Computed values

B2NP (P3m1) was studied in rev-vdW-DF2, where its volume of the conventional unit cell equals 86.61 Å³ and its number of atoms in the cell equals 8.

LiCa2O2Br (R-3m) was studied in r²SCAN+D4, where its volume of the conventional unit cell (hexagonal axes, Z = 3) equals 335.3 Å³ and its volume per atom equals 18.63 Å³.